Calculations on Hf2CS MAX phase (No. 194) with r2SCAN yield a volume-normalized absorption cross section of a small nanosphere in water (400–700 nm) of 22 μm²/μm³ and a volume-normalized absorption cross section of a small nanosphere in water (700–1350 nm) of 5.3 μm²/μm³. With r2SCAN, we obtain for LaMg4Ge2 (P42/mnm) a volume-normalized absorption cross section of a small nanosphere in water (400–700 nm) of 15 μm²/μm³ and a volume-normalized absorption cross section of a small nanosphere in water (700–1350 nm) of 5.4 μm²/μm³.